Computed values

Q: What does HSE06 give for the Nb4W5 (100) surface (I4/mmm) (slab thickness = 19.2 Å)?
A: The calculated energy band gap is 0.00 eV.

Q: What does r2SCAN give for AlSnF5 (P21/c)?
A: The calculated energy band gap is 5.12 eV.

Task: estimate the r2SCAN result for Pb2HfTiO6 (R3).
Answer: reciprocal of the direction-averaged inverse hole effective mass 0.643 mₑ

Task: estimate the HSE06 with spin–orbit coupling result for YbMgGa4 (P-6m2).
Answer: undoped a-axis Seebeck coefficient at room temperature -13 μV/K, undoped a-axis Seebeck coefficient at 600 K -23 μV/K, undoped a-axis Seebeck coefficient at 900 K -30 μV/K, intrinsic S_cc(300 K) 5 μV/K, intrinsic S_cc(600 K) 10 μV/K and intrinsic S_cc(900 K) 15 μV/K

Task: estimate the r2SCAN result for HfZrP (Pnma).
Answer: magnitude of e²qQ/h at the Zr site 6.23 MHz, highest-frequency Zr NQR line 1.69 MHz, main component V_zz of the EFG tensor at P 2.58 ×10²¹ V/m² and asymmetry parameter η of the P EFG tensor 0.38

Task: estimate the r2SCAN result for KBa3TaO6 (R-3c).
Answer: mean Bader basin volume V_Bader of K 17.8 Å3, mean Bader basin volume V_Bader of Ba 24.6 Å3, mean Bader basin volume V_Bader of Ta 9.0 Å3 and mean Bader basin volume V_Bader of O 15.1 Å3

Q: What does r2SCAN give for lead sesquioxide (Pnma)?
A: The K_0 is 126 GPa.

Task: estimate the r²SCAN+U+rVV10 result for Cs2MnPdBr6 (Fm-3m).
Answer: valence band effective density of states N_v at room temperature 3e+20 per cm³, VB1–VB2 splitting in the spin channel of the VBM 0.00 eV and energy distance to the opposite-spin VBM 0.33 eV

Q: What does r²SCAN+U give for Rb4CoO4 (P-1)?
A: The hull distance is 0.0 meV per atom and the crystallographic density D_x is 4.09 g/cm^3.

Task: estimate the r2SCAN result for Mg2Ga2O5 (C2/m).
Answer: volume per atom 9.9 Å3/atom

Task: estimate the PBEsol+DMFT at 600 K with a fixed double counting, paramagnetic result for V7W (R-3m) (double counting: fixed, bands: pbesol, kelvin: 600).
Answer: band gap of the paramagnetic state from DMFT 0.0 eV, mass enhancement m*/m from DFT+DMFT 1.28, γ per formula unit (DMFT) 38.9 mJ/(mol K²), largest long-lived local moment along one axis in paramagnetic DMFT 0.31 μB and maximum instantaneous local moment along a single axis (DMFT) 1.90 μB

Q: What does r²SCAN+rVV10 give for Y4AgBiS8 (R3m)?
A: The formation energy is -1.77 eV/atom.

Q: What does r²SCAN with spin–orbit coupling give for Co5Zn (P-62m)?
A: The spin magnetization is 1.52 T.

Q: What does HSE06+BSE give for lutetium niobate (Cmcm) (remark: doubtful)?
A: The lowest direct exciton binding energy is 1.089 eV, the first bright exciton energy E_X is 4.867 eV and the refractive index at 589 nm including excitonic effects is 2.003.

Task: estimate the r2SCAN result for Sc3AlB4 (P-6m2).
Answer: formation energy -0.73 eV/atom

Task: estimate the r2SCAN result for RbMgN3O6 (R3).
Answer: lowest ω_opt(Γ) (< 0 if imaginary) 81.42 cm^-1, relative permittivity ε_r (electronic contribution, averaged over directions) 2.650, static refractive index n(0) averaged over directions 1.628 and extraordinary minus ordinary refractive index -0.024

Q: What does r2SCAN give for YMgPdCu (F-43m) (remark: metallic, and in good metals electrons carry most of the heat)?
A: The electronic thermal conductivity from the Wiedemann–Franz law at room temperature is 31 W m⁻¹ K⁻¹, the K/μ is 4.38, the longitudinal sound velocity is 4.19 km s⁻¹, the transverse sound velocity is 1.75 km s⁻¹, the Debye-averaged speed of sound is 1.98 km s⁻¹, the Debye temperature is 222 K and the κ_ph,min is 0.61 W m⁻¹ K⁻¹.

Q: What does r²SCAN with spin–orbit coupling give for TlTbSe2 (R-3m)?
A: The Seebeck coefficient α at 900 K without doping is 373 μV/K.

Task: estimate the r²SCAN+rVV10 result for Tl2Mg3Te4 (Pnma).
Answer: crystallographic density D_x 5.04 g/cm^3, energy above the convex hull of competing phases 93 meV per atom and cohesive energy (E_coh) 2.95 eV/atom

Task: estimate the r2SCAN result for CaY2Zn3 (P4/mmm).
Answer: K_0 53 GPa

Task: estimate the r²SCAN+rVV10 result for ScSe3 (Cmcm) (remark: metallic, and in good metals electrons carry most of the heat).
Answer: K/μ 1.92, longitudinal sound velocity 4.28 km s⁻¹, transverse sound velocity 2.37 km s⁻¹, Debye-averaged speed of sound 2.64 km s⁻¹, Debye temperature 285 K and κ_ph,min 0.66 W m⁻¹ K⁻¹

Task: estimate the r2SCAN result for 121Sb Mössbauer spectroscopy of ScAg2Sb (P4/mmm).
Answer: Sb isomer shift δ (vs. InSb) 0.27 mm/s, Sb Mössbauer quadrupole coupling constant e²qQ -15.76 mm/s, main component V_zz of the EFG tensor at Sb 35.9 ×10²¹ V/m² and asymmetry parameter η of the Sb EFG tensor 0.00

Task: estimate the r2SCAN result for Pd5InSb (P4/mmm).
Answer: volume per atom 17.3 Å3/atom

Q: What does r2SCAN give for the Sc6Ag5 (012) surface (Immm)?
A: The surface energy γ is 1.26 J m-2.

Q: What does r2SCAN give for the (001) surface of Mn2FeGe5 (P-4n2)?
A: The r2SCAN-calculated energy of nondissociative adsorption of NH3 is -0.86 eV.

Task: estimate the a fit to the RPA's screening (on r²SCAN's bands) result for Dy3GaO6 (Cmc21).
Answer: inverse screening length μ 1.41 Å⁻¹

Task: estimate the r2SCAN result for BaPtV2O8 (C2/m).
Answer: hull distance 0.0 meV per atom, cohesive energy (E_coh) 5.61 eV/atom, crystallographic density D_x 5.13 g/cm^3 and energy of formation including the spin-orbit interaction -2.299 eV/atom

Q: What does r2SCAN give for FeGaGe (Fddd)?
A: The main component V_zz of the EFG tensor at Fe is 1.41 ×10²¹ V/m², the asymmetry parameter η of the Fe EFG tensor is 0.49, the main component V_zz of the EFG tensor at Ga is -12.0 ×10²¹ V/m², the asymmetry parameter η of the Ga EFG tensor is 0.76, the magnitude of e²qQ/h at the Ga site is 49.5 MHz and the highest-frequency Ga NQR line is 27.0 MHz.

Task: estimate the r2SCAN result for La14ScSn (P4/mmm).
Answer: La–Sn nearest-neighbor distance 3.59 Å, minimum La–La interatomic distance 3.60 Å and La–Sc nearest-neighbor distance 3.63 Å

Task: estimate the r2SCAN result for ADP (ammonium dihydrogen phosphate) (I-42d).
Answer: hull distance 6 meV per atom, cohesive energy (E_coh) 4.06 eV/atom and crystallographic density D_x 1.84 g/cm^3
Experiment gives it a density of 1.803 g/cm³ (tetragonal, point group -42m, single crystal, 293 K).

Q: What does r²SCAN+rVV10 give for Pt(111) on Al2SiO5(101) (andalusite structure) (remark: this method failed a lab check: a work of adhesion's change between two substrates)?
A: The interfacial cleavage energy is 0.83 J m-2, the interfacial work of adhesion (bounded above by 2γ of the metal) is 0.83 J m-2 and the θ_c is 127 °.

Q: What does PBEsol give for TiHfCAs (P63mc)?
A: The lowest ω_opt(Γ) (< 0 if imaginary) is 84.51 cm^-1, the basal-plane resistivity due to electron-phonon scattering at room temperature is 48.22 μΩ cm, the ρ_c (phonon-limited, 300 K) is 38.79 μΩ cm, the electron-phonon coupling strength λ is 0.825 and the electron mean free path λ (300 K) is 3.049 nm.